{"formula": "rhombohedral strontium uranate", "xc": "r2SCAN+rVV10", "D_calc [g/cm^3]": 7.94, "E_coh [eV per atom]": 6.72}
{"formula": "antifluorite sodium selenide", "sg": "Fm3̄m", "case": "under uniaxial strain of -3% in the [001] direction", "xc": "PBEsol", "strain energy [meV atom⁻¹]": 2.998, "uniaxial stress (+ tensile, − compressive) [GPa]": -1.167}
{"formula": "Hf₂NbO₈Y", "sg": "P1", "xc": "r2SCAN", "net magnetization [μ_B/atom]": 0.0}
{"formula": "cubic lithium sulfide", "xc": "PBEsol+SOC", "CBM effective mass [m_0]": 0.39}